First-principles data

crystal	space group	theory	result
Ti2Ir2Au2Al	Amm2	r²SCAN	cell volume 433.7 Å³; number of formula units Z 4
Zn2Sn2SbAs3	C2	r2SCAN+rVV10	cell volume (16 atoms) 422.9 Å³